{"formula": "strontium fluorotitanate", "sg": "R-3m", "xc": "HSE06 hybrid DFT", "calculated band gap [eV]": 6.69}